First-principles data

| Formula | Symmetry | Functional | Result |
|---|---|---|---|
| body-centered cubic niobium | - | DFT (PBE) | unit cell volume 36.37 Å³; number of atoms in the cell 2 |
| CaAl₂O₄ (monocalcium aluminate) | P6₃22 | HSE06 hybrid DFT | unit cell volume 186.9 Å³; number of atoms in the cell 14 |
| Cd₂Sc₂O₅ | C2/m | r2SCAN meta-GGA | volume of the unit cell 234.7 Å³; number of atoms in the cell 18 |
| CuIn₂Bi | R3m | r2SCAN meta-GGA | conventional cell volume (hexagonal axes) 296.5 Å³; number of atoms in the cell 12; volume per atom 24.71 Å³ |
| KTl₄F₁₂ | Im3̄ | r2SCAN meta-GGA | unit cell volume (Z = 2) 659.3 Å³ |
| TaBiS5 | Pm | DFT (PBE) | unit cell volume 212.9 Å³; number of formula units Z 1; volume per atom 30.41 Å³ |
| Ca2GaSbO6 | P4/mmm | MACE-MPA-0 (machine-learned potential) | unit cell volume 123.5 Å³; number of atoms in the cell 10; volume per atom 12.35 Å³ |
| In₂SnBi₃ | P2₁/m | r²SCAN+rVV10 | conventional cell volume (12 atoms) 353.5 Å³ |
| Ta₄CrMo | Amm2 | r2SCAN meta-GGA | cell volume (12 atoms) 198.5 Å³; volume per atom 16.54 Å³ |
| α-aluminum arsenate | - | SevenNet-l3i5 (machine-learned potential) | unit cell volume (Z = 3) 261.1 Å³ |
| Y₂InSe | P6₃/mmc | r2SCAN meta-GGA | cell volume V (Z = 2) 215.0 Å³; volume per atom 26.88 Å³ |
| CaIn2S4 | Fd-3m | r2SCAN meta-GGA | unit cell volume 1390 Å³; number of formula units Z 8 |
| VAsSiO | Pmma | PET-OMat-S (machine-learned potential) | cell volume V 120.1 Å³; number of atoms in the cell 8 |
| TiCuB | R3m | r2SCAN meta-GGA | unit cell volume (hexagonal axes, 18 atoms) 208.4 Å³ |
| Sr₃Co₂O₆ | Cmce | r²SCAN+U | unit cell volume 602.8 Å³; number of formula units Z 4 |
| ordered GaP₀.₂As₀.₈ | Imm2 | MACE-MPA-0 (machine-learned potential) | unit cell volume 460.8 Å³; number of atoms in the cell 20 |
| TiF (titanium monofluoride) | R3̄m | r²SCAN+rVV10 | unit cell volume (hexagonal axes) 156.1 Å³; number of atoms in the cell 12 |
| Y₂Ag₂ZnHgGa₄ | C222 | rVV10+U | volume of the unit cell (20 atoms) 407.5 Å³; volume per atom 20.38 Å³ |
| Sn₂WO₄ | Pnc2 | r²SCAN+rVV10 | unit-cell volume 1099 Å³; number of atoms in the cell 70 |
| L12 Au₃Ag | - | DFT-LDA | unit-cell volume 65.52 Å³; number of formula units Z 1; volume per atom 16.38 Å³ |
| AlGeTe | R-3m | r2SCAN meta-GGA | unit cell volume (hexagonal axes) 523.4 Å³; number of atoms in the cell 18 |
| Li6OTe2 | Fm-3m | HSE06 hybrid DFT | volume of the conventional unit cell (36 atoms) 624.4 Å³ |
| Rb₂SrBaBr₆ | P2₁/c | SevenNet-0 (machine-learned potential) | unit cell volume (20 atoms) 845.3 Å³; volume per atom 42.27 Å³ |
| Nb₄CuP | P4/mcc | r2SCAN meta-GGA | unit cell volume (12 atoms) 190.1 Å³ |
| Al₃GaP₃Sb | Amm2 | SevenNet-0 (machine-learned potential) | unit cell volume 360.3 Å³; number of formula units Z 2; volume per atom 22.52 Å³ |
| Ga₃PAsSb | P3m1 | PET-OMat-S (machine-learned potential) | unit cell volume (6 atoms) 148.9 Å³ |
| Y3Sc2AlN6 | P4/mmm | optB88-vdW | conventional cell volume 154.1 Å³; number of atoms in the cell 12 |
| AgAlTeSe | I2₁2₁2₁ | DFT-LDA | unit cell volume (16 atoms) 415.7 Å³ |
| tetradymite-type Sb₂Te₂Se | - | r²SCAN+rVV10 | cell volume V (hexagonal axes, Z = 3) 465.8 Å³; volume per atom 31.05 Å³ |
| Co3N | P6322 | DFT-LDA | unit-cell volume 72.15 Å³; number of atoms in the cell 8; volume per atom 9.018 Å³ |
| CsCl-type cobalt aluminide | - | LAK | cell volume V (Z = 1) 23.08 Å³ |
| Ru5NiCu4 | P3m1 | SevenNet-0 (machine-learned potential) | unit cell volume 130.5 Å³; number of formula units Z 1; volume per atom 13.05 Å³ |